- orthorhombic ZnIn$_{2}$P$_{2}$Te [Pmn2$_{1}$]: r2SCAN+rVV10 unit cell volume 315.4 Å³, number of formula units Z 2, volume per atom 26.28 Å³
- tetragonal HgMg$_{3}$O$_{4}$ [P$\bar{4}$m2]: HSEsol+SOC unit cell volume 102.4 Å³, number of formula units Z 1, volume per atom 12.80 Å³
- triclinic AlPTe$_{3}$Se [P1]: SevenNet-l3i5 (machine-learned potential) unit cell volume (6 atoms) 190.7 Å³
- hexagonal CsTiBr$_{3}$ [P6$_{3}$/mmc]: PBE unit cell volume 338.5 Å³, number of atoms in the cell 10
- cubic WRe [Pm$\bar{3}$m]: r²SCAN unit cell volume (Z = 1) 30.62 Å³
- CaIn2Zn2 [Fmmm]: rMS-RPBEl unit cell volume (Z = 4) 456.9 Å³
- orthorhombic K$_{2}$CaMgP$_{2}$ [Ibam]: r²SCAN unit cell volume 673.7 Å³, number of formula units Z 4, volume per atom 28.07 Å³
- monoclinic FrRbHfF$_{6}$ [Cm]: PBEsol unit cell volume (18 atoms) 442.3 Å³, volume per atom 24.57 Å³
- trigonal SnHgS$_{2}$ [P$\bar{3}$m1]: AM05 unit cell volume 112.0 Å³, number of atoms in the cell 4, volume per atom 28.00 Å³
- Zr2TiCu [P4/mmm]: r²SCAN unit cell volume 74.97 Å³, number of formula units Z 1, volume per atom 18.74 Å³
- cubic RuBe$_{2}$Al [Fm$\bar{3}$m]: PBEsol unit cell volume (16 atoms) 171.8 Å³, volume per atom 10.74 Å³
- triclinic CsPbF$_{3}$ [P1]: r2SCAN+rVV10 unit cell volume 108.8 Å³, number of atoms in the cell 5